| formula | space group | method | unit cell volume (16 atoms) [Å³] |
|---|---|---|---|
| CdHg3S4 | Pc | Stillinger-Weber (force field) | 400.9 |